First-principles data

At the r2SCAN+rVV10 with HSE06 band edges level, a PbO/MoTe$_{2}$ van der Waals heterostructure shows a conduction band step from MoTe$_{2}$ to PbO of 1.81 eV.

According to r2SCAN+rVV10 with HSE06 band edges, WSe2 on PtSe2 has a conduction band step from PtSe$_{2}$ to WSe$_{2}$ of 0.523 eV.

According to r2SCAN+rVV10 with HSE06 band edges, an antimonene/In2Se3-oct van der Waals heterostructure (remark: unreliable, as it has next to no gap) has a conduction band step from In$_{2}$Se$_{3}$-oct to antimonene of 1.39 eV.

According to r2SCAN+rVV10 with HSE06 band edges, a PdS$_{2}$/ZrS$_{2}$ van der Waals heterostructure has a conduction band step from ZrS$_{2}$ to PdS$_{2}$ of 0.949 eV.

According to r2SCAN+rVV10 with HSE06 band edges, a WSi$_{2}$N$_{4}$/Mo$_{0.75}$W$_{0.25}$Te$_{2}$ van der Waals heterostructure has a conduction band step from Mo$_{0.75}$W$_{0.25}$Te$_{2}$ to WSi$_{2}$N$_{4}$ of 0.650 eV.

According to r2SCAN+rVV10 with HSE06 band edges, a Mo$_{0.25}$W$_{0.75}$S$_{2}$/MoSTe van der Waals heterostructure has a conduction band step from MoSTe to Mo$_{0.25}$W$_{0.75}$S$_{2}$ of -0.605 eV.

According to r2SCAN+rVV10 with HSE06 band edges, a CdBr$_{2}$/HfS$_{2}$ van der Waals heterostructure has a conduction band step from HfS$_{2}$ to CdBr$_{2}$ of 1.35 eV.

According to r2SCAN+rVV10 with HSE06 band edges, a PtSeS/HgI$_{2}$ van der Waals heterostructure has a conduction band step from HgI$_{2}$ to PtSeS of -0.672 eV.

At the r2SCAN+rVV10 with HSE06 band edges level, a BiI$_{3}$/Sb$_{2}$Te$_{3}$ van der Waals heterostructure shows a conduction band step from Sb$_{2}$Te$_{3}$ to BiI$_{3}$ of -0.172 eV.

According to r2SCAN+rVV10 with HSE06 band edges, LaOI on In2Se3-oct has a conduction band step from In$_{2}$Se$_{3}$-oct to LaOI of 2.88 eV.

According to r2SCAN+rVV10 with HSE06 band edges, a SnS$_{2}$/PtTeS van der Waals heterostructure has a conduction band step from PtTeS to SnS$_{2}$ of 0.304 eV.

At the r2SCAN+rVV10 with HSE06 band edges level, a PtSSe/PtTeS van der Waals heterostructure shows a conduction band step from PtTeS to PtSSe of 1.143 eV.

At the r2SCAN+rVV10 with HSE06 band edges level, a Mo$_{0.5}$W$_{0.5}$S$_{2}$/MoTe$_{2}$ van der Waals heterostructure shows a conduction band step from MoTe$_{2}$ to Mo$_{0.5}$W$_{0.5}$S$_{2}$ of -0.240 eV.

At the r2SCAN+rVV10 with HSE06 band edges level, YOBr on BiOI shows a conduction band step from BiOI to YOBr of 2.70 eV.

According to r2SCAN+rVV10 with HSE06 band edges, an AlOCl/SnSe$_{2}$ van der Waals heterostructure has a conduction band step from SnSe$_{2}$ to AlOCl of 3.66 eV.

According to r2SCAN+rVV10 with HSE06 band edges, In2Se3-tet on HfNBr has a conduction band step from HfNBr to In$_{2}$Se$_{3}$-tet of 0.0371 eV.

At the r2SCAN+rVV10 with HSE06 band edges level, an In2Se3-tet/GeSe van der Waals heterostructure shows a conduction band step from GeSe to In$_{2}$Se$_{3}$-tet of -0.826 eV.

At the r2SCAN+rVV10 with HSE06 band edges level, In2Se3-tet on WSi2N4 shows a conduction band step from WSi$_{2}$N$_{4}$ to In$_{2}$Se$_{3}$-tet of -1.02 eV.

At the r2SCAN+rVV10 with HSE06 band edges level, a WS$_{2}$/PtTe$_{2}$ van der Waals heterostructure shows a conduction band step from PtTe$_{2}$ to WS$_{2}$ of 0.138 eV.

According to r2SCAN+rVV10 with HSE06 band edges, Ca(OH)2 on SnS2 has a conduction band step from SnS$_{2}$ to Ca(OH)$_{2}$ of 3.89 eV.

At the r2SCAN+rVV10 with HSE06 band edges level, a WSeS/MoTe$_{2}$ van der Waals heterostructure shows a conduction band step from MoTe$_{2}$ to WSeS of -0.246 eV.